{"formula": "MgCaBaAsP", "sg": "#36", "case": "As monovacancy, Δμ at the growth limit of lowest defect ΔHf", "xc": "r²SCAN+rVV10 with HSE06 band edges", "remark": "further charges may be stable", "formation energy with Fermi level in mid gap [eV]": 0.66}